## V2InN [R3m]
DFT (PBEsol) results
conventional cell volume (hexagonal axes): 152.7 Å³
number of atoms in the cell: 12